Formula & Symmetry & Theory & Remark & Result \\
\hline
monoclinic Ag$_3$GeS$_3$Cl & P2$_1$, no. 4 & r2SCAN+rVV10 & - & unit cell volume (16 atoms) 345.1 Å³; volume per atom 21.57 Å³ \\
monoclinic Ba$_2$Ag(PO$_4$)$_2$ & P2$_1$/c, no. 14 & r²SCAN & - & conventional cell volume (Z = 2) 410.0 Å³; volume per atom 15.77 Å³ \\
rhombohedral CaMgTe$_2$ & R-3m, no. 166 & r²SCAN & - & unit cell volume (hexagonal axes) 351.7 Å³; number of atoms in the cell 12 \\
Sr2OsGaO6 & Fm-3m & PBEsol & not the ground state & cell volume V (40 atoms) 475.6 Å³ \\
monoclinic Ag$_2$B$_2$SeTe$_3$ & C2, no. 5 & r²SCAN & - & volume of the unit cell 366.1 Å³; number of formula units Z 2 \\
cubic LaMnPd$_6$ & Fm-3m, no. 225 & r²SCAN & - & unit cell volume 535.7 Å³; number of atoms in the cell 32; volume per atom 16.74 Å³ \\
CuSn2Bi3 & P3 & r2SCAN+rVV10 & - & unit-cell volume (Z = 12) 2239 Å³ \\
hexagonal NaBaBi & P6$_3$mc, no. 186 & PBE & - & cell volume 223.4 Å³; number of formula units Z 2 \\
orthorhombic BaCdF$_4$ & Cmcm, no. 63 & PET-MAD-S 1.6 (machine-learned potential) & - & cell volume V 428.8 Å³; number of atoms in the cell 24 \\
GeBiSbTe₄ & P2₁/m & rev-vdW-DF2 & - & unit cell volume 446.0 Å³; number of atoms in the cell 14; volume per atom 31.86 Å³ \\
monoclinic Ta$_3$NbP$_4$ & C2, no. 5 & PBEsol & - & volume of the unit cell 247.6 Å³; number of formula units Z 2; volume per atom 15.47 Å³ \\
Cr3Si-type Ti$_3$Pt & - & SevenNet-l3i5 (machine-learned potential) & - & unit-cell volume 128.3 Å³; number of atoms in the cell 8 \\